Computed values

Formula, Symmetry, Functional, Remark, Result
monoclinic Eu2GeSe4, P2_1, r²SCAN+rVV10, -, spin splitting between the valence band edges 1.81 eV; conduction band edge splitting ΔE_c between spin channels 0.14 eV
"crystalline TiVN2/Al2O3 interface, with 7 interfacial O atoms per nm²", -, r²SCAN with HSE06 band edges, a learned potential made the glass; doubtful, Schottky barrier Φ_p 2.623 eV
InCr3VTe8, R3m, r²SCAN+rVV10, -, volume per atom 28 Å3/atom
monoclinic K2PuO3, C2/m, HSE06, -, calculated minimum direct band gap 2.88 eV